Q: What does DFT-r2SCAN give for Ti4CN3 (space group R-3m)?
A: The volume of the unit cell (hexagonal axes) is 231.4 Å³, the number of atoms in the cell is 24 and the volume per atom is 9.640 Å³.

Q: What does SevenNet-0 (machine-learned potential) give for MgAg2GeS2Se2 (space group Fmm2)?
A: The unit cell volume is 795.3 Å³, the number of atoms in the cell is 32 and the volume per atom is 24.85 Å³.

Q: What does DFT-PBEsol give for intermetallic Nb5V2 (space group R-3m)?
A: The unit-cell volume (hexagonal axes, Z = 3) is 341.2 Å³.

Q: What does DFT-r2SCAN give for KMgIrH6 (potassium magnesium iridium hydride) (space group P3m1)?
A: The volume of the conventional unit cell is 154.3 Å³ and the number of formula units Z is 1.

Task: estimate the DFT-r2SCAN result for GaAsO3 (space group R3m).
Answer: unit cell volume (hexagonal axes, 15 atoms) 187.5 Å³

Q: What does DFT-r2SCAN give for NbNi6Ge (space group P-6m2)?
A: The unit-cell volume is 92.32 Å³ and the number of formula units Z is 1.

Q: What does DFT-PBEsol give for Zn3S2Se (space group P-4m2)?
A: The cell volume V (Z = 2) is 242.6 Å³.

Task: estimate the DFT-r2SCAN result for Ac2HgF8 (actinium mercury fluoride) (space group C2/m).
Answer: volume of the unit cell 321.4 Å³ and number of atoms in the cell 22

Task: estimate the r2SCAN+rVV10 result for Ta3MoS8 (tantalum molybdenum sulfide) (space group Cm).
Answer: cell volume 459.6 Å³, number of atoms in the cell 24 and volume per atom 19.15 Å³

Q: What does DFT-r2SCAN give for NiPtBi3 (space group P21/m)?
A: The volume of the unit cell is 235.1 Å³, the number of atoms in the cell is 10 and the volume per atom is 23.51 Å³.

Q: What does DFT-r2SCAN give for Bi5Sb7 (space group Cm)?
A: The volume of the unit cell is 815.4 Å³ and the number of atoms in the cell is 24.

Task: estimate the DFT-PBEsol result for rock-salt LiCl (space group Fm-3m).
Answer: volume of the conventional unit cell 129.6 Å³ and number of formula units Z 4

Q: What does DFT-PBEsol give for inverse spinel Fe3O4?
A: The unit cell volume (56 atoms) is 564.9 Å³ and the volume per atom is 10.09 Å³.

Task: estimate the DFT-PBE result for HgPbO3 (mercury lead oxide) (space group R32).
Answer: conventional cell volume (hexagonal axes, Z = 6) 458.3 Å³

Q: What does DFT-r2SCAN give for Ba4Pu3O10 (barium plutonium oxide) (space group I4/mmm)?
A: The unit cell volume (Z = 2) is 598.7 Å³ and the volume per atom is 17.61 Å³.

Task: estimate the DFT-HSE06 result for Ta3CaON5 (space group P1).
Answer: volume of the conventional unit cell (10 atoms) 121.2 Å³ and volume per atom 12.12 Å³